Calculated properties

Fe(AsF3)2(AsF6)2 [P21/c] | r2SCAN+U+rVV10 | nearest neighbours (As–F): 1.71 Å | nearest neighbours (Fe–F): 2.04 Å
NiRh2S4 [Imma, #74] | r²SCAN | resistivity times mean free path along worst axis: 23.7 ×10⁻¹⁶ Ω m²
TiGeTe [Immm] | r2SCAN+rVV10 | shear modulus: 56 GPa | Young's modulus: 138 GPa
(101)-oriented Ta5VMo4 surface [P4/mmm, #123], 9.4-Å-thick slab | r2SCAN+SOC (remark: doubtful: it includes the strain energy of another functional's geometry) | surface energy: 3.33 J/m2
KSbSe2 [P-1, #2] | LDA | lattice constant a: 6.257 Å | lattice constant b: 6.242 Å | lattice constant c: 12.218 Å | cell angle α: 99.73 degrees | cell angle β: 98.89 degrees | cell angle γ: 102.81 degrees
Gd3CuO6 [P-1, #2], temperature: 300 | Boltzmann equation in r2SCAN | mean width of the phonons, as a share of their frequency, at 300 K by the Boltzmann equation in r2SCAN: 2.71 % | share of the lattice thermal conductivity that is tunnelling between modes at 300 K by the Boltzmann equation in r2SCAN: 13.96 %
Hf–Si–La–Ti–O glass (18.3 at.% Hf, 8.1 at.% Si, 3.7 at.% La, 3.7 at.% Ti and 66 at.% O) | r2SCAN+rVV10 (remark: a learned potential made the glass; this method failed its lab check; its conductivities tend to be low) | Allen-Feldman thermal conductivity (600 K): 0.792 W/(m K)
GeTeSeS glass (atomic ratio Ge:Te:Se:S = 16:42:29:13) | r2SCAN+rVV10 (remark: a learned potential made the glass; this method failed its lab check; its conductivities tend to be low) | Allen-Feldman thermal conductivity (100 K): 0.117 W/(m K) | Allen-Feldman thermal conductivity (150 K): 0.121 W/(m K) | Allen-Feldman thermal conductivity (200 K): 0.123 W/(m K) | Allen-Feldman thermal conductivity (250 K): 0.124 W/(m K) | Allen-Feldman thermal conductivity (400 K): 0.125 W/(m K) | Allen-Feldman thermal conductivity (500 K): 0.125 W/(m K)
La(CN2)F [Cmcm], N 1s core level | HSE | binding energy from the valence band top: 395.45 eV
Nb2Zn3Ga [R-3m, #166] | r²SCAN | bulk modulus: 158 GPa
Ag2CdSnSe3S [Cm, #8], S-site vacancy, in the growth regime where the defect forms most readily | r2SCAN+rVV10 with HSE06 band edges (remark: further charges may be stable) | formation energy with Fermi level at valence band top (charge +2): 1.45 eV | formation energy with Fermi level at valence band top (charge +1): 1.95 eV | formation energy with Fermi level at valence band top (charge 0): 1.69 eV
Nb14RuPt [Cmmm, #65] | r²SCAN | interband ε2 (0.5 eV): 127 | interband ε2 (0.75 eV): 78 | interband ε2 (1 eV): 54 | interband ε2 (1.25 eV): 42 | interband ε2 (1.5 eV): 37 | interband ε2 (2 eV): 27